Calculated properties

crystal	space group	case	method	result
tetragonal CoGa2S4	I-4	T/K = 300	r²SCAN	phonon frequency at 50% of cumulative κ_lat (grain size 100 nm) 69 1/cm; phonon frequency at 90% of cumulative κ_lat (grain size 100 nm) 123 1/cm
triclinic BiO11Sr2V3	P-1	-	HSE	calculated band-gap energy 4.0 eV
Cs4CuAgAs2	C2/m	-	r2SCAN+rVV10 shifted to the HSE06 gap	refractive index n_b at 589 nm 2.62; refractive index at 589 nm in a direction 45° from the a axis 3.35; refractive index n for 589 nm light polarised at 43° to the c axis 3.55
SrSnSeS	Pmm2	electrons	HSE06+SOC	Seebeck coefficient S at T = 600 K and doping concentration 1e+18 cm⁻³ -395 μV/K; Seebeck coefficient S at T = 600 K and doping concentration 1e+19 cm⁻³ -227 μV/K; Seebeck coefficient S at T = 600 K and doping concentration 1e+20 cm⁻³ -89 μV/K